DFT results

Ag5MgSbO6 (space group P-31c)
functional: r²SCAN
unit cell volume: 346.6 Å³
number of atoms in the cell: 26